1. bct Si (space group I4/mmm): r2SCAN meta-GGA unit cell volume 169.8 Å³, number of atoms in the cell 8
2. YNi5 (space group P6/mmm): DFT (PBE) unit cell volume (Z = 1) 81.75 Å³
3. AuSn2Sb (space group R-3m): r2SCAN meta-GGA unit cell volume (hexagonal axes) 309.2 Å³, number of formula units Z 3
4. Al1 I4 (space group P2$_{1}$): rev-vdW-DF2 unit cell volume 431.4 Å³, number of atoms in the cell 10